DFT results

At the r²SCAN level, NaLiTeO4 in I-4, tetragonal shows a volume of the unit cell of 225.8 Å³ and a number of formula units Z of 2. At the r²SCAN+SOC level, La3Pb in Pm-3m shows a volume of the unit cell (4 atoms) of 130.2 Å³. At the MACE-MPA-0+D3(BJ) (machine-learned potential) level, AlSi2NbO8 in I-4m2, tetragonal shows a volume of the unit cell of 238.0 Å³ and a number of atoms in the cell of 24. At the GGA-PBEsol level, BaIn2 in Imma shows a volume of the unit cell (Z = 4) of 373.9 Å³. According to r²SCAN, Ta7Ni18Pd3 in Pmmn, orthorhombic has a volume of the unit cell of 700.0 Å³ and a number of formula units Z of 2. At the r²SCAN level, YCuZnAs2 in P3m1, trigonal shows a volume of the unit cell (5 atoms) of 97.35 Å³ and a volume per atom of 19.47 Å³. At the r²SCAN level, SrSn2S3 in I4/mmm, tetragonal shows a volume of the unit cell of 308.7 Å³, a number of atoms in the cell of 12 and a volume per atom of 25.72 Å³. At the r²SCAN+rVV10 level, La4GeSe3 in I4/mmm, tetragonal shows a volume of the unit cell (Z = 2) of 460.8 Å³.